DFT (PBEsol) predicts that PdSn in #191 has a unit cell volume (6 atoms) of 120.6 Å³.

DFT (PBE) predicts that YZnIn in Imma has a unit-cell volume of 268.7 Å³ and a number of formula units Z of 4.

DFT (PBEsol) gives Hf3In in #69 a unit cell volume of 337.7 Å³ and a number of atoms in the cell of 16.

HSE12s gives Zr2CoNi2PdGe3 in Amm2 a volume of the conventional unit cell (18 atoms) of 263.2 Å³.

DFT (PBE) predicts that LaNi2Ge2 in I4/mmm has a cell volume (Z = 2) of 179.0 Å³.

PBEsol0 predicts that HgGa2Se2 in #166 has a volume of the unit cell (hexagonal axes, Z = 3) of 400.1 Å³.

DFT (PBEsol) predicts that MoRu in #187 has a unit cell volume (Z = 1) of 28.58 Å³ and a volume per atom of 14.29 Å³.

SOGGA gives CsRbCu2SbP in P-3m1 a volume of the conventional unit cell (12 atoms) of 335.1 Å³ and a volume per atom of 27.93 Å³.